Compound	Symmetry	Method	Result
ordered LaW₂Si₀.₅Ge₁.₅C	I4mm	DFT (r2SCAN)	cell volume V (24 atoms) 403.9 Å³; volume per atom 16.83 Å³
Nb1 O5 Ru1	C2	r2SCAN+rVV10	cell volume V (28 atoms) 313.9 Å³
Al2 Ga3 In1 Sb6	Cm	DFT (r2SCAN)	cell volume V (24 atoms) 722.5 Å³
Li1 S3 Y2	C2/m	DFT (r2SCAN)	cell volume V 492.5 Å³; number of formula units Z 4; volume per atom 20.52 Å³
Cr1 N2 Ti1	P4/mmm	PET-OMat-S (machine-learned potential)	cell volume V (4 atoms) 36.96 Å³; volume per atom 9.241 Å³
Ba5 Nb16 O25	I4/mmm	DFT (r2SCAN)	cell volume V (Z = 2) 1248 Å³
Co4 Ni1 V4	I4/mmm	DFT (r2SCAN)	cell volume V 203.7 Å³; number of formula units Z 2
Al1 Ni1 Y1	P-62m	PET-OMat-S (machine-learned potential)	cell volume V (Z = 3) 163.4 Å³
Tl2ZnI3Cl	P21	AM05	cell volume V 499.4 Å³; number of formula units Z 2
Mg1 O6 W1 Zn2	P2₁/c	DFT (PBEsol)	cell volume V (Z = 2) 206.4 Å³
KInF4	I-4m2	revPBE	cell volume V 238.6 Å³; number of atoms in the cell 12
Bi1 O7 Sr4	P2₁	DFT (r2SCAN)	cell volume V (24 atoms) 387.8 Å³; volume per atom 16.16 Å³